| Formula | Symmetry | System | Method | Remark | Result |
|---|---|---|---|---|---|
| (31-1)-oriented Ti3AlTbCa3O12 surface | Pc, No. 7 | - | r2SCAN | - | γ_surf 1.38 J m⁻² |
| Dy2BaSe4 | Pnma, No. 62 | - | r2SCAN+rVV10 | - | 5p orbital population per Ba atom (occupied states) 6.0; centre of gravity of the occupied Ba 5p states with respect to the top of the valence band -12.49 eV; 5d orbital population per Dy atom (occupied states) 1.8; 4p orbital population per Se atom (occupied states) 4.9; centre of gravity of the occupied Se 4p states with respect to the top of the valence band -1.85 eV |
| Pd2YBaAs2 | P-3m1, No. 164 | - | r2SCAN | - | principal EFG component Vzz at the Ba site -7.36 ×10²¹ V/m²; barium electric field gradient (EFG) asymmetry parameter 0.00; Ba quadrupolar coupling constant CQ (absolute value) 42.0 MHz; highest Ba NQR frequency 21.0 MHz; principal EFG component Vzz at the Y site 0.30 ×10²¹ V/m²; yttrium electric field gradient (EFG) asymmetry parameter 0.00 |
| TaPdF6 | C2/m, No. 12 | - | HSE06 | - | calculated electronic band gap 3.43 eV |
| CuZnF4 | Cmmm | - | r2SCAN | - | V/N 11.3 Å³ per atom |
| FeTcSi | P3m1, No. 156 | - | r2SCAN | - | max. atomic moment 2.74 Bohr magnetons; μ_0M_s 0.00 T; magnitude of the spin polarisation P at the Fermi energy 0.00 %; energy of the lowest non-ferromagnetic order relative to the ferromagnetic state -26 meV per magnetic atom |
| CsWP2O8 | C2/m, No. 12 | - | r2SCAN+U shifted to the HSE06 gap | - | index of refraction at 589 nm along a principal axis tilted 25° from a 1.76; n (λ = 589 nm, E at 7° to c) 1.85; index of refraction at 589 nm along a principal axis tilted 25° from b 1.88 |
| Pt2B | P6_3/mmc, No. 194 | - | PBEsol | - | formation enthalpy -0.22 eV atom⁻¹ |
| ZnCoMn2 | P4mm, No. 99 | +0.75% biaxial strain in the (100) plane | PBEsol | doubtful | lowest optical phonon frequency at Γ (imaginary shown as negative) 163.6 cm^-1 |
| SnSTe | R-3m, No. 166 | on the lattice of TiSTe | HSE06+D3(BJ) | - | DOS within ~0.2 eV of EF 0.347 states/eV per atom |
| Ga2RhZr | Cmcm, No. 63 | - | r2SCAN | - | lightness in the CIE L*a*b* color space 74; color coordinate a* 4; CIELAB b* -1; CIE 1976 a,b chroma 4 |
| GaPdCu2 | P4/mmm, No. 123 | - | r2SCAN | - | bare intraband plasma frequency ħω_p 7.14 eV; minimum unscreened plasma energy over polarizations 6.31 eV; ħω of the lowest plasmon 14.98 eV; LSPR quality factor −ε′/ε″ (λ = 633 nm) 0.47; opaque-surface solar absorptance α_sol 30 %; luminous transmittance of a 10 nm thick film 30 % |
| Sm2Ce3LaN6 | C2/m, No. 12 | - | r2SCAN | - | dNN(Ce–N) 2.47 Å; dNN(Sm–N) 2.55 Å; dNN(La–N) 2.62 Å |
| TiV3Ru8Ni4 | I4/mmm | - | r2SCAN | - | DOS within ~0.4 eV of EF 0.811 states/eV per atom; enthalpy of mixing ΔH_mix from the P4/mmm end members VRu2Ni and TiRu2Ni -1.731 meV/atom |
| Sn2Co6V5Sc2Sb5 | I-4m2, No. 119 | - | r2SCAN | - | V/N 17.4 Å³ per atom |
| CeCrAs2O8 | P-3, No. 147 | - | HSE06 | - | largest magnitude of the magnetisation integrated over one Cr-centred atomic sphere 2.44 Bohr magnetons; largest magnitude of the magnetisation integrated over one Ce-centred atomic sphere 0.97 Bohr magnetons |
| Rb2ZrI6O18 | R-3, No. 148 | - | r2SCAN | - | mean net atomic charge of Rb from Bader analysis 0.90 e; mean net atomic charge of Zr from Bader analysis 2.75 e; mean net atomic charge of I from Bader analysis 2.71 e; mean net atomic charge of O from Bader analysis -1.16 e |
| Cs3B6H12Se4Br | P6_3mc, No. 186 | - | r2SCAN | - | effective e33 along the optimum direction 0.10 C m⁻²; maximum longitudinal piezoelectric strain constant 4.5 pC/N; max. shear d coefficient 4.6 pC/N; absolute value of the hydrostatic piezoelectric modulus dh 1.8 pC/N; maximum longitudinal piezoelectric voltage coefficient g33* 94.0 mV m/N; max. thickness-mode k² 0.8 % |
| Ga8CoLu2 | P4/mmm, No. 123 | start: PBEsol | G₀W₀@PBEsol | - | PBEsol+G0W0 quasiparticle lifetime of electrons 2 eV above the Fermi level 12.7 fs; hot-electron inelastic scattering length at 2 eV by G0W0 starting from PBEsol 7.8 nm; G0W0/PBEsol hot-hole lifetime at 2 eV 5.8 fs; hole λ_inel (2 eV, G₀W₀ on PBEsol) 2.0 nm; hot-electron inelastic scattering length at 5 eV by G0W0 starting from PBEsol 1.5 nm |
| SnInPt2Ca | P2_1/m, No. 11 | - | r2SCAN | - | lightness in the CIE L*a*b* color space 84; color coordinate a* -3; CIELAB b* 10; CIE 1976 a,b chroma 11 |
| Sn2Tl2S3 | C2/c, No. 15 | - | r2SCAN+rVV10 | - | dNN(Sn–S) 2.53 Å; dNN(Tl–S) 2.95 Å |
| Rb3K11Se3P4O16 | P1, No. 1 | - | r2SCAN | - | net spin moment 0.00 Bohr magnetons per atom |
| InSe | - | 2D sheet | vdW-DF-C09 | - | ionisation energy 5.88 eV |
| OsTlNa2Br8 | P2/m, No. 10 | - | r2SCAN+rVV10 shifted to the HSE06 gap | - | n(0) 2.49; electronic contribution to the dielectric constant 6.18; optical anisotropy Δn in the long-wavelength limit 0.849; birefringence at 589 nm 2.099; threshold energy for direct absorption of 1 per micrometer 1.08 eV; calculated absorption edge offset above Eg 0.07 eV |